Calculated properties

| crystal | space group | functional | energy above hull (E_hull) [meV atom⁻¹] | cohesive energy [eV per atom] | Fermi-level density of states [per eV per atom] | band-structure Sommerfeld coefficient γ_band [mJ/(mol K²)] | calculated density [g/cc] |
|---|---|---|---|---|---|---|---|
| vanadium ruthenium phosphide VRuP₂ | #26 | r2SCAN | 55 | 5.17 | 0.44 | 4.20 | 6.60 |